Task: estimate the anisotropic Eliashberg theory in PBEsol result for K2GaPb6 (P-3m1).
Answer: anisotropic Eliashberg T_c 3.3 K

Task: estimate the r²SCAN result for KLiO7S2 (#1).
Answer: calculated VBM–CBM gap 5.98 eV

Task: estimate the WC result for intermetallic RuCu2Al (#225).
Answer: near-Fermi-level density of states (DOS, window half-width ≈ 0.2 eV) 0.629 states/eV per atom and ⟨v_F⟩ 3.566 10⁵ m/s

Task: estimate the r2SCAN+rVV10 result for lanthanum polonide (#187).
Answer: atomic volume 36.5 Å³ per atom

Q: What does vdW-DF3-opt2 give for indium niobium molybdenum sulfide (In2NbMoS4) (#25)?
A: The density is 5.53 g cm⁻³, the E_hull (compound itself excluded from the hull) is -20 meV/atom and the density of states at the Fermi level is 0.14 per eV per atom.

Q: What does r²SCAN give for antifluorite Na2Se (Fm-3m) (-2% biaxial strain in the (110) plane)?
A: The calculated VBM–CBM gap is 2.69 eV.

Q: What does GGA-PBEsol give for 3C-carborundum (#216) (+1% axial strain in the [001] direction)?
A: The direction-averaged hole mass m_h (harmonic mean) is 0.491 m_e, the G_VRH is 186.1 GPa, the Young's modulus (Voigt–Reuss–Hill average) is 434.6 GPa, the strain energy per atom is 0.991 meV/atom and the stress along the uniaxial loading direction (positive for tension) is 3.238 GPa.
In experiments on unstrained SiC (3C, F-43m), the hole mass is 0.45 m_e. In experiments on unstrained SiC (β, F-43m), the shear modulus is 186 GPa and the Young's modulus is 410 GPa (whisker).

Task: estimate the r2SCAN, for the best-conducting or the mean polarisation result for lithium beryllium boride (LiBeB) (#62) (remark: above a zero of ε1 at 0.86 eV that is too damped to count).
Answer: ħω_p of the lowest plasmon (most conductive polarisation or polarisation average) 16.99 eV